First-principles data

When MgCu₂GeSe₄ in No. 121 is calculated with PBEsol, the conventional cell volume (Z = 2) is 356.2 Å³. We ran r2SCAN on InAlP2 in P-4m2 and found that its conventional cell volume (4 atoms) is 91.86 Å³. When Pt₄Zn₃Si₃ in No. 10 is calculated with PET-OMAD-S (machine-learned potential), the conventional cell volume is 153.6 Å³, the number of atoms in the cell is 10 and the volume per atom is 15.36 Å³. We ran r2SCAN on Zr₃SiO₈ in No. 215 and found that its conventional cell volume (Z = 1) is 127.3 Å³ and its volume per atom is 10.61 Å³. We ran SCAN+rVV10 on 2H-NbSe₂ and found that its conventional cell volume is 134.6 Å³ and its number of atoms in the cell is 6. We ran PBEsol on Rb₂Hf₃Te₆ in No. 12 and found that its conventional cell volume is 732.6 Å³ and its number of atoms in the cell is 22. When CsCuCl₂ in No. 38 is calculated with r2SCAN+rVV10, the conventional cell volume (Z = 4) is 454.1 Å³. When beta-brass (CuZn) in Pm-3m is calculated with rSCAN, the conventional cell volume is 24.96 Å³, the number of atoms in the cell is 2 and the volume per atom is 12.48 Å³. We ran PBEsol on Ca₂TiSnO₆ in No. 25 and found that its conventional cell volume is 125.2 Å³ and its number of formula units Z is 1. We ran PBEsol on Ca₁₀CuAg in No. 139 and found that its conventional cell volume (Z = 2) is 818.9 Å³. We ran PET-MAD-S 1.6 (machine-learned potential) on Cd8Se3STe4 in P3m1 and found that its conventional cell volume is 504.3 Å³ and its number of formula units Z is 1. When Sb₂SiO₅ in No. 36 is calculated with r2SCAN, the conventional cell volume is 436.8 Å³ and the number of formula units Z is 4. When NiO in No. 225 is calculated with revTPSS (remark: not the ground state), the conventional cell volume (8 atoms) is 73.75 Å³. When Zr2CoGa8 in P4/mmm is calculated with PBE, the conventional cell volume is 184.6 Å³ and the number of formula units Z is 1. We ran SevenNet-l3i5 (machine-learned potential) on Ba₂ZrTiO₆ in No. 225 and found that its conventional cell volume is 568.0 Å³, its number of formula units Z is 4 and its volume per atom is 14.20 Å³. When W₃MoS₅Se₃ in No. 6 is calculated with GFN1-xTB (tight binding), the conventional cell volume is 213.3 Å³ and the number of formula units Z is 1.